Al$_3$P$_2$As (P3m1) was studied in MACE-MPA-0 (machine-learned potential), where its volume of the unit cell (6 atoms) equals 129.0 Å³.
Within r²SCAN+rVV10, CuRuO$_5$ (P2/m) is found to have a cell volume V (Z = 10) of 759.5 Å³ and a volume per atom of 10.85 Å³.